Simulation summary

Crystal; Symmetry; Method; Result
Nb2Ru3Ti; P-3m1, trigonal; r2SCAN+SOC; unit cell volume (6 atoms) 92.07 Å³
HfWO4; P4/mmm; LAK; "unit cell volume 62.78 Å³; number of formula units Z 1"
NbGeAs; P4/nmm; DFT (r2SCAN); "unit cell volume (6 atoms) 102.2 Å³; volume per atom 17.03 Å³"
CCo3Pd; Pm-3m, cubic; N12; unit cell volume (5 atoms) 51.87 Å³
CoHf2N2; Fmmm, orthorhombic; DFT (r2SCAN); "unit cell volume 231.4 Å³; number of atoms in the cell 20"
FO3TeY; P21/m, monoclinic; r2SCAN+rVV10; "unit cell volume 208.7 Å³; number of formula units Z 2; volume per atom 17.39 Å³"
CoPt2Cu4; Immm; MACE-MPA-0 (machine-learned potential); unit cell volume (Z = 2) 182.5 Å³
LaMg5P4; P-3m1, trigonal; DFT (r2SCAN); unit cell volume (Z = 1) 208.9 Å³
CuSb3Zr2; P-4m2, tetragonal; DFT (PBEsol); "unit cell volume 128.7 Å³; number of atoms in the cell 6"
Ca2P2Sr; P-3m1, trigonal; hybrid DFT (HSE06); "unit cell volume 143.4 Å³; number of atoms in the cell 5"
Pr6MoO12; R-3; DFT (r2SCAN); "unit cell volume (hexagonal axes) 889.8 Å³; number of formula units Z 3"
Ba2NbO6Tb; I4/m, tetragonal; DFT (r2SCAN); "unit cell volume 304.0 Å³; number of formula units Z 2"
α-GeSe; Pnma, orthorhombic; DFT (PBE); "unit cell volume (Z = 4) 196.9 Å³; volume per atom 24.61 Å³"
perovskite LaO3Y; -; DFT (r2SCAN); "unit cell volume 305.5 Å³; number of formula units Z 4"
As2Mn2Sr; P-3m1, trigonal; PBE+U; "unit cell volume (Z = 1) 123.6 Å³; volume per atom 24.71 Å³"
CsLiO; P63/mmc, hexagonal; MACE-MPA-0 (machine-learned potential); unit cell volume (6 atoms) 109.6 Å³
Cu5NiSe8; F-43m, cubic; DFT (r2SCAN); unit cell volume (56 atoms) 1057 Å³
NiAs-type CuSn; P63/mmc, hexagonal; PET-MAD-S 1.6 (machine-learned potential); "unit cell volume 74.74 Å³; number of formula units Z 2"
I2La2Rh; R-3m, rhombohedral; r2SCAN+rVV10; "unit cell volume (hexagonal axes) 516.9 Å³; number of atoms in the cell 15; volume per atom 34.46 Å³"
F6HfNa2; P321, trigonal; DFT (r2SCAN); unit cell volume (27 atoms) 394.2 Å³
BiNaO2; Cc, monoclinic; r2SCAN+rVV10; "unit cell volume 242.4 Å³; number of formula units Z 4; volume per atom 15.15 Å³"
O5TeTl4; P-1, triclinic; r2SCAN+rVV10; unit cell volume (20 atoms) 360.2 Å³
C2H4O2SSe; Pc, monoclinic; HSE06+D3(BJ); "unit cell volume 230.4 Å³; number of atoms in the cell 20; volume per atom 11.52 Å³"
L11 CuPt; R-3m, rhombohedral; PET-MAD-S 1.6 (machine-learned potential); "unit cell volume (hexagonal axes) 81.61 Å³; number of atoms in the cell 6"